## Cu$_{16}$InAl$_{15}$Se$_{24}$S$_{8}$ (P1)
HSEsol results
total magnetic moment: 0.00 μB per formula unit